DFT results

crystal; space group; theory; result
CaGd₂S₂F₄; I4/mmm, no. 139; r2SCAN meta-GGA; volume 15.7 Å³/atom
La5Mg4In4; I4/m; r2SCAN meta-GGA; "resistivity times mean free path along worst axis 41.1 ×10⁻¹⁶ Ω m²; spin polarisation of current -1 %"
Cs₂NaTiBr₆; Fm3̄m, no. 225; r2SCAN meta-GGA; formation energy -1.90 eV/atom
Ca3Pu2ZrN6; C2/m; r2SCAN meta-GGA; "energy above hull 0.0 meV/atom; cohesive energy 5.49 eV/atom; density 7.49 g/cm³"
Hf₄MnPd₃; P4/mmm, no. 123; r2SCAN+rVV10; formation energy -0.51 eV/atom
LuNiBC; P4/nmm, no. 129; r2SCAN+rVV10; "density 9.46 g/cm³; energy above competing phases -45 meV/atom; cohesive energy 6.54 eV/atom; states at Fermi level 0.16 per eV per atom"
Cd₃Sb₂O₈(100); I4₁/a, no. 88; r2SCAN meta-GGA; surface energy 1.13 J/m2
YOAt; P4/nmm, no. 129; r2SCAN+rVV10; "layer electron affinity 2.54 eV; layer thickness between outermost nuclei 6.15 Å; layer strain when freed 0.0 %; layer spacing in the crystal 9.48 Å; shortest contact between layers 4.36 Å"